Task: estimate the DFT-PBE result for Sr2TiSnO6 in P4/mmm.
Answer: unit cell volume 132.4 Å³, number of formula units Z 1 and volume per atom 13.24 Å³